Simulation summary

| formula | case | theory | remark | result |
|---|---|---|---|---|
| diamond cubic Si | Sn–vacancy pair | HSE06 | the host may rearrange around v_Si(-2) | binding energy (positive if they attract) (Sn_Si(0) + v_Si(-2) → Sn_Si–v_Si(-2)) 1.31 eV |
| α-GaN | complex of the N vacancy and an In-for-Ga substitution | r2SCAN | - | binding energy (positive if they attract) (In_Ga(0) + v_N(+3) → In_Ga–v_N(+3)) 0.10 eV; binding energy (positive if they attract) (In_Ga(0) + v_N(+2) → In_Ga–v_N(+2)) 0.52 eV; binding energy (positive if they attract) (In_Ga(0) + v_N(+1) → In_Ga–v_N(+1)) 0.81 eV; binding energy (positive if they attract) (In_Ga(0) + v_N(0) → In_Ga–v_N(0)) 0.85 eV |
| ferroelectric orthorhombic HfO₂ | complex of a Sc-for-Hf substitution and a F-for-O substitution | HSE06 | - | binding energy (positive if they attract) (Fermi level at mid-gap) 0.50 eV; binding energy (positive if they attract) (between neutral defects) 5.44 eV |
| monoclinic ZrO₂ | complex of a Sc-for-Zr substitution and a C-for-O substitution | HSE06 | C_O–Sc_Zr(+3) has rearranged away from the named sites; the host may rearrange around C_O(+4) | binding energy (positive if they attract) (C_O(+4) + Sc_Zr(-1) → C_O–Sc_Zr(+3)) 1.64 eV |
| hafnon (HfSiO₄) | complex of a P-for-Si substitution and an Al-for-Si substitution | PBE0 | Al_Si–P_Si(-4) has rearranged away from the named sites; some electrons of Al_Si–P_Si(-4) may be the host's own; some electrons of P_Si(-3) may be the host's own | binding energy (positive if they attract) (Al_Si(-1) + P_Si(-3) → Al_Si–P_Si(-4)) -0.70 eV |
| monoclinic Ga₂O₃ | complex of a Zr-for-Ga substitution and a Si-for-Ga substitution | HSE06 | - | binding energy (positive if they attract) (Fermi level at the host's own trapped hole's level) -0.22 eV; binding energy (positive if they attract) (Fermi level at mid-gap) -0.22 eV; binding energy (positive if they attract) (Fermi level at the conduction band's bottom) -0.22 eV; binding energy (positive if they attract) (between neutral defects) -0.22 eV |
| zinc blende CdTe | complex of an As-for-Te substitution and an As-for-Te substitution | HSE06 | - | binding energy (positive if they attract) (As_Te(-1) + As_Te(-1) → As_Te–As_Te(-2)) -0.31 eV |
| zinc blende GaAs | complex of a C-for-As substitution and a C-for-As substitution | r2SCAN | - | binding energy (positive if they attract) (C_As(-1) + C_As(-1) → C_As–C_As(-2)) -0.47 eV |